Calculated properties

Formula, Symmetry, Functional, Result
Tl2TeCl4Br2, I4/m, PBEsol, volume of the conventional unit cell 527.7 Å³; number of formula units Z 2
HfZr3Cu2, P4mm, HSE06, unit-cell volume (6 atoms) 116.3 Å³
Zn2GeP2Se, I-4m2, r²SCAN, conventional cell volume (12 atoms) 249.7 Å³
KBiHf2S6, P4/mmm, MACE-MPA-0 (machine-learned potential), unit-cell volume 246.0 Å³; number of formula units Z 1
RbLaVS4, P-1, r2SCAN+rVV10, volume of the conventional unit cell 380.9 Å³; number of atoms in the cell 14
PbCaTa2O6, I-42m, MACE-MPA-0 (machine-learned potential), unit cell volume 264.2 Å³; number of formula units Z 2; volume per atom 13.21 Å³
WSeTe, Pm, rVV10, volume of the conventional unit cell 146.5 Å³; number of formula units Z 2
Sr3Zn6Al3SiGe2, C2, r²SCAN, unit cell volume 597.4 Å³; number of formula units Z 2
TiGe2O6, P-31m, r²SCAN, cell volume V 86.61 Å³; number of atoms in the cell 9
L12 LuAl3, Pm-3m, PET-OMat-S (machine-learned potential), unit-cell volume (4 atoms) 74.42 Å³; volume per atom 18.60 Å³
zinc-blende SiGe, F-43m, GFN1-xTB (tight binding), unit cell volume 185.2 Å³; number of formula units Z 4
Nb4C2SnS, P-6m2, r²SCAN, unit-cell volume 119.1 Å³; number of atoms in the cell 8; volume per atom 14.89 Å³